DFT results

compound, symmetry, system, theory, remark, result
monoclinic Ge3 Pd1 Y1, No. 10, -, r2SCAN, -, field gradient Vzz (Y) 1.25 ×10²¹ V/m²; field gradient's asymmetry (Y) 0.21; field gradient Vzz (Pd) -4.71 ×10²¹ V/m²; field gradient's asymmetry (Pd) 0.37; quadrupole coupling size (Pd) 75.1 MHz; highest NQR line (Pd) 22.0 MHz
trigonal Br6 Sm1 Sr1 Tl1, No. 163, -, r²SCAN+rVV10, -, electron mass (in the ab plane) 1.7 m_e; electron mass (along c) 1.2 m_e
C9H8Cl3NO2, P-1, -, r²SCAN+rVV10, -, "electrons per atom (filled shells, C 2p) 2.6; band centre from the valence band top (filled shells, C 2p) -5.81 eV; electrons per atom (filled shells, H 1s) 0.6; band centre from the valence band top (filled shells, H 1s) -6.27 eV; electrons per atom (filled shells, O 2p) 4.5; band centre from the valence band top (filled shells, O 2p) -5.46 eV"
amorphous As₂₈S₄₀Sb₃₂, -, -, r²SCAN+rVV10, a learned potential made the glass, density 4.38 g/cm³
zincblende Si₀.₅Ge₀.₅, -, "complex of arsenic substituting for silicon and phosphorus substituting for germanium (As(Si)–P(Ge)), ordered mixed crystal", HSE06, As_Si–P_Ge can rearrange into a lower defect, binding energy (positive if they attract) (Fermi level at mid-gap) -0.50 eV; binding energy (positive if they attract) (Fermi level at the conduction band's bottom) 0.58 eV; binding energy (positive if they attract) (between neutral defects) 0.58 eV
orthorhombic C1 Si6 Sn1, No. 24, -, PBEsol, -, energy of formation 0.19 eV/atom
orthorhombic Ag1 La1 S2 Se1 Sr1, No. 63, -, r²SCAN+rVV10, -, mean Bader charge (Ag) 0.15 e; mean Bader charge (Sr) 1.56 e; mean Bader charge (La) 1.87 e; mean Bader charge (Se) -1.11 e; mean Bader charge (S) -1.23 e
orthorhombic O4 Rh1 Sc1 Zn1, No. 74, hole transport, HSE06 + SOC, -, highest power factor over relaxation time (300 K) 9.0 ×10¹⁰ W/(m K² s); highest power factor over relaxation time (600 K) 25 ×10¹⁰ W/(m K² s); highest power factor over relaxation time (900 K) 36 ×10¹⁰ W/(m K² s)